With r2SCAN+rVV10, we obtain for KPb2AcCl8 in Pmmm a volume of the unit cell (12 atoms) of 350.0 Å³.
Calculations on HfZrO4 in P-4m2, no. 115 with PBE yield a volume of the unit cell of 68.92 Å³ and a number of atoms in the cell of 6.
With BEEF-vdW, we obtain for tetragonal LiCuH in P4/mmm, no. 123 a volume of the unit cell of 28.77 Å³, a number of formula units Z of 1 and a volume per atom of 9.590 Å³.
With r2SCAN+rVV10, we obtain for Ba2GaTeSe5 in Cmc21 a volume of the unit cell of 1062 Å³ and a number of formula units Z of 4.
With r²SCAN, we obtain for monoclinic WAs2 in C2/m, no. 12 a volume of the unit cell of 204.5 Å³ and a number of atoms in the cell of 12.
Calculations on trigonal NaRhS2 in P-3m1, no. 164 with LDA yield a volume of the unit cell of 68.57 Å³, a number of formula units Z of 1 and a volume per atom of 17.14 Å³.
With WC, we obtain for tetragonal LaTe in I4/mmm, no. 139 a volume of the unit cell (Z = 2) of 131.1 Å³.
With HSE06+D3, we obtain for CS2 in Cmce a volume of the unit cell (12 atoms) of 354.0 Å³.
With r²SCAN, we obtain for rhombohedral Ag2IrNbS4 in R3m, no. 160 a volume of the unit cell (hexagonal axes, 24 atoms) of 467.8 Å³ and a volume per atom of 19.49 Å³.
With PBEsol, we obtain for Mg3SSeTe in P3m1 a volume of the unit cell of 162.5 Å³ and a number of atoms in the cell of 6.
With PET-OMat-S+D3(BJ) (machine-learned potential), we obtain for gray As a volume of the unit cell (hexagonal axes, 6 atoms) of 126.8 Å³.
With HSE06, we obtain for orthorhombic La2Sc2HfZrPt4 in C222, no. 21 a volume of the unit cell of 460.3 Å³ and a number of atoms in the cell of 20.
Calculations on trigonal WMoS3Se in P3m1, no. 156 with GFN1-xTB (tight binding) yield a volume of the unit cell of 106.4 Å³ and a number of formula units Z of 1.
Calculations on tetragonal TiPt6Sn in I4/mmm, no. 139 with r²SCAN yield a volume of the unit cell of 502.4 Å³ and a number of atoms in the cell of 32.
With PBEsol, we obtain for ThPa3C4 in Cmmm a volume of the unit cell (Z = 2) of 264.0 Å³.
Calculations on InSbS3 in Cmc21 with r2SCAN+D3(BJ)-ATM yield a volume of the unit cell of 478.0 Å³ and a number of formula units Z of 4.
With r²SCAN, we obtain for trigonal In5AlP4As2 in P3m1, no. 156 a volume of the unit cell of 308.4 Å³ and a number of atoms in the cell of 12.
With PBEsol, we obtain for orthorhombic LaPdCo4 in Cmmm, no. 65 a volume of the unit cell of 177.3 Å³ and a number of atoms in the cell of 12.
With PBEsol, we obtain for ErPdSb in F-43m a volume of the unit cell of 276.5 Å³ and a number of formula units Z of 4.
Calculations on H2TeO3 in P1 with r2SCAN+D3(BJ) yield a volume of the unit cell of 128.8 Å³ and a number of formula units Z of 2.
Calculations on MgCdCu2O4 in Pm with PBE yield a volume of the unit cell of 103.6 Å³ and a number of formula units Z of 1.
Calculations on Sr4SiP4 in P42/nmc with r2SCAN+rVV10 yield a volume of the unit cell of 477.5 Å³, a number of formula units Z of 2 and a volume per atom of 26.53 Å³.
With r²SCAN, we obtain for tetragonal Mn4PbGe in P4/nmm, no. 129 a volume of the unit cell of 212.6 Å³, a number of formula units Z of 2 and a volume per atom of 17.72 Å³.
Calculations on orthorhombic Cs2Pt3Se4 in Fmmm, no. 69 with r2SCAN+rVV10 yield a volume of the unit cell (36 atoms) of 1026 Å³ and a volume per atom of 28.49 Å³.